r²SCAN predicts that BaAl2Se4 in Cccm, no. 66 has a ΔHf of -1.53 eV/atom.